{"formula": "V2MoO4", "sg": "Cc, monoclinic", "xc": "r²SCAN+U", "volume of the conventional unit cell (Z = 4) [Å³]": 301.3}
{"formula": "NbNiAg", "sg": "P6_3/mmc, hexagonal", "xc": "DFT-HSE06", "volume of the unit cell (Z = 2) [Å³]": 89.09, "volume per atom [Å³]": 14.85}
{"formula": "CuCd3Zn12Se16", "sg": "I-43m, cubic", "xc": "DFT-r2SCAN", "cell volume V (64 atoms) [Å³]": 1511}
{"formula": "VCl3", "sg": "R-3, rhombohedral", "xc": "BLYP", "remark": "it relaxed far from the starting structure", "unit cell volume (hexagonal axes, Z = 6) [Å³]": 1122}